Computed values

We ran r2SCAN+rVV10 on the TiSi(210) (FeB type)–Ca(111) interface and found that its spacing is 2.20 Å.
We ran r2SCAN on $\mathrm{B_{i}}$ in ScRhAl$_5$ in P4/mmm, tetragonal and found that its binding energy of one added B atom is -1.22 eV, its volume that one added B atom takes up is 10.9 Å³ and its change of the cell's net moment with one B atom added is 0.00 μB.
When the Ni$_2$Ge$_3$O$_8$ (100) surface in C2/m, monoclinic (outermost layer Ni, subsurface 2 O) is calculated with r2SCAN+U, the moment within spheres of topmost atoms (Ni) is 1.59 μB.
When AgMnCl$_3$ in R$\bar{3}$, rhombohedral is calculated with r2SCAN+U, the formation energy is -1.23 eV per atom.
We ran r2SCAN+rVV10 on Tl$_2$GeIBrCl$_2$ in I4mm, tetragonal and found that its energy above hull is 30 meV/atom, its cohesive energy is 2.93 eV/atom, its density is 5.62 g/cm³ and its formation energy with spin-orbit coupling is -0.829 eV/atom.
We ran r2SCAN on Rh$_2$Al$_5$ in P6$_3$/mmc, hexagonal (temperature: 600 K) and found that its frequency below which heat is carried (50%) is 67 cm-1 and its frequency below which heat is carried (90%) is 148 cm-1.
When Hf$_2$FeCoPt$_2$Al$_2$ in P$\bar{4}$m2, tetragonal is calculated with r2SCAN, the quadrupole coupling size (Co) is 3.14 MHz, the highest NQR line (Co) is 0.633 MHz, the field gradient Vzz (Al) is 0.21 ×10²¹ V/m², the field gradient's asymmetry (Al) is 0.83, the quadrupole coupling size (Al) is 0.757 MHz and the highest NQR line (Al) is 0.206 MHz.
We ran r2SCAN+rVV10 on thallium tantalum selenide in I$\bar{4}$3m, cubic and found that its mean electron effective mass is 0.79 electron masses.
When ZrS3 in P21/m is calculated with r2SCAN+rVV10, the electron mass (along b) is 0.38 m_e, the electron mass (at 4° from a) is 1.2 m_e and the electron mass (at 4° from the normal to the ab plane) is 6.6 m_e.
We ran HSE06 + SOC on conduction electrons in Zn$_3$(AsO$_4$)$_2$·8H$_2$O in C2/m, monoclinic and found that its highest power factor over relaxation time (300 K) is 2.8 ×10¹⁰ W/(m K² s), its highest power factor over relaxation time (600 K) is 7.6 ×10¹⁰ W/(m K² s) and its highest power factor over relaxation time (900 K) is 14 ×10¹⁰ W/(m K² s).
We ran PET-OMat-S+D3(BJ) (machine-learned potential) on Bi$_2$S$_2$Te in C2/m, monoclinic and found that its volume is 28.0 Å³ per atom.
We ran r2SCAN on MoSb$_2$O$_6$ in P$\bar{1}$, triclinic and found that its electron mass (at 15° from [110]) is 0.76 m_e and its electron mass (at 16° from [1−10]) is 1.3 m_e.